First-principles data

According to r2SCAN+U, Sn₂FeF₁₁ [Ibam] has a sizes of spin moments (with spin-orbit coupling, Fe) of 4.09 μB.

According to r2SCAN, CaScO₄B [Pnma] has a rms displacement along one axis at 0 K (Ca) of 0.046 Å, a rms displacement along one axis at 0 K (Sc) of 0.043 Å, a rms displacement along one axis at 0 K (B) of 0.053 Å and a rms displacement along one axis at 0 K (O) of 0.058 Å.

At the r2SCAN+rVV10 level, La4SiTe3 [P2/c] shows a states at the Fermi level per eV per atom of its element (La 5d) of 0.66, a states at the Fermi level per eV per atom of its element (La 4f) of 0.097, a states at the Fermi level per eV per atom of its element (Si 3p) of 0.10, a states at the Fermi level per eV per atom of its element (Te 5s) of 0.002 and a states at the Fermi level per eV per atom of its element (Te 5p) of 0.056.

According to PBEsol, BeTi₃C₃ [P6₃/mmc] has a formation energy of -0.60 eV/atom.

At the r2SCAN+rVV10 level, Bi₂Mg₂Ba₂Sb [C2/m] shows a field gradient Vzz (Ba) of 11.1 ×10²¹ V/m², a field gradient's asymmetry (Ba) of 0.17, a quadrupole coupling size (Ba) of 63.3 MHz, a highest NQR line (Ba) of 31.8 MHz, a field gradient Vzz (Mg) of -0.49 ×10²¹ V/m² and a field gradient's asymmetry (Mg) of 0.73.

At the r2SCAN+U level, Han blue (BaCuSi₄O₁₀) shows a formation energy of -2.91 eV/atom.

At the r2SCAN level, BiAlTi₆ [Amm2] shows a volume of 17.8 Å³/atom.

At the r2SCAN+rVV10 level, a-AsSbTe (atomic ratio As:Sb:Te = 7:7:86) (remark: a learned potential made the glass; this method failed its lab check; its conductivities tend to be low) shows a Allen-Feldman thermal conductivity at 300 K of 0.146 W/(m K) and a thermal diffusivity at 300 K of 0.128 mm²/s.

According to r2SCAN+SOC, Sn₄Cd₃ZnBa₄ [Imm2] (remark: doubtful: it includes the strain energy of another functional's geometry) has an energy of mixing from BaZnSn and BaCdSn in the P63/mmc structure of 5.715 meV/atom.

According to r2SCAN, MoMg₃O₆ [R3] has a vibrational free energy (50 K) of 73 meV/atom, a vibrational free energy (100 K) of 73 meV/atom, a vibrational free energy (200 K) of 66 meV/atom, a vibrational free energy (298 K) of 54 meV/atom, a vibrational free energy (600 K) of -20 meV/atom and a vibrational free energy (1000 K) of -173 meV/atom.

At the r2SCAN with HSE06 band edges level, Cu on Ga's site in AgCuGa2Se4 [I-4] (site 2d at 0 0.5 0.75) (remark: further charges may be stable) shows a unpaired electrons (charge 0) of 2, a unpaired electrons (charge -1) of 1 and a unpaired electrons (charge -2) of 0.00.

At the r2SCAN + SOC level, CuBiSCl₂ [Cmcm] (remark: The undoped crystal's own electrons and holes change the coefficient by 10 μV/K or more up to 10¹⁹ per cm³ at 600 K and up to 10²⁰ at 900 K, and the second set's often at heavier doping and lower temperature too. Those values, of which some even have their sign reversed, hang on the gap, and on giving electrons and holes the same relaxation time. r2SCAN usually makes a gap too narrow. HSE06 gives these bands a gap of 1.26 eV) shows a undoped Seebeck coefficient (a, 300 K) of -696 μV/K, a undoped Seebeck coefficient (a, 600 K) of -410 μV/K, a undoped Seebeck coefficient (a, 900 K) of -309 μV/K, a undoped Seebeck coefficient (b, 300 K) of 610 μV/K, a undoped Seebeck coefficient (b, 600 K) of 284 μV/K and a undoped Seebeck coefficient (b, 900 K) of 162 μV/K.

At the r2SCAN level, chalcopyrite copper aluminium diselenide shows a lattice thermal conductivity along a at 300 K by the Boltzmann equation in r2SCAN of 5.56 W/(m K), a lattice thermal conductivity along b at 300 K by the Boltzmann equation in r2SCAN of 5.56 W/(m K), a lattice thermal conductivity along c at 300 K by the Boltzmann equation in r2SCAN of 6.04 W/(m K), a free path beyond which half of the heat is carried at 300 K by the Boltzmann equation in r2SCAN of 144.3 nm, a mean lattice thermal conductivity with one isotope of each element at 300 K by the Boltzmann equation in r2SCAN of 5.77 W/(m K) and a share of the heat-carrying phonons' scattering that is by four-phonon collisions at 300 K by the Boltzmann equation in r2SCAN of 14.6 %.

At the r2SCAN level, ZnS [P3m1] (at 300 K) shows a frequency below which heat is carried in 100 nm grains (50%) of 74 cm-1 and a frequency below which heat is carried in 100 nm grains (90%) of 142 cm-1.

According to HSE06, ScLuRb₂S₄ [P-3m1] has a theoretical band gap of 2.97 eV.

According to r2SCAN + SOC, electrons in La2TeO6 [P212121] has a Seebeck coefficient at 600 K (doping 1e+18 per cm³) of -541 μV/K, a Seebeck coefficient at 600 K (doping 1e+19 per cm³) of -344 μV/K, a Seebeck coefficient at 600 K (doping 1e+20 per cm³) of -162 μV/K and a Seebeck coefficient at 600 K (doping 1e+21 per cm³) of -33 μV/K.

According to r2SCAN, stenonite (Sr₂AlCO₃F₅) has an electron Frohlich coupling of 4.00, an electron polaron binding of 210 meV, an electron polaron mass of 1.6 m_e and a mean longitudinal polar phonon of 50 meV.

According to r2SCAN, TaLaAsO [P4/nmm] has a resistivity times mean free path along worst axis of 149 ×10⁻¹⁶ Ω m² and a spin polarisation of current of -1 %.

According to r2SCAN, Pd₂Co₂AsP [P4mm] has a field gradient Vzz (Co) of -1.24 ×10²¹ V/m², a field gradient's asymmetry (Co) of 0.61, a quadrupole coupling size (Co) of 12.6 MHz, a highest NQR line (Co) of 2.60 MHz, a field gradient Vzz (As) of -5.19 ×10²¹ V/m² and a field gradient's asymmetry (As) of 0.00.

At the r2SCAN+U+rVV10 level, CoLiCsBr₄ [P2₁/m] shows a mean electron effective mass of 28.00 m_e.

At the r2SCAN level, CaY5Zn6 [Cmmm] shows an interband ε2 (0.5 eV) of 36, an interband ε2 (0.75 eV) of 19, an interband ε2 (1 eV) of 13, an interband ε2 (1.25 eV) of 13, an interband ε2 (1.5 eV) of 16 and an interband ε2 (2 eV) of 17.

According to r2SCAN, Au₂La₃Ge₄ [C2/m] has an elastic constant (C46) of -6.5 GPa.

According to r2SCAN with HSE06 band edges, Si vacancy in Mg3Si6P8 [P4332] (remark: further charges may be stable) has a unpaired electrons (charge +2) of 0.00, a unpaired electrons (charge +1) of 1, a unpaired electrons (charge 0) of 0.00 and a unpaired electrons (charge -2) of 0.00.

At the r2SCAN+rVV10 level, the YAlO₃ (001)/TiN (001) interface (remark: this method failed a lab check: a work of adhesion's change between two substrates) shows a work of separation of 1.50 J/m², a work of adhesion (at most twice the metal's surface energy) of 1.50 J/m² and a contact angle of 99 degrees.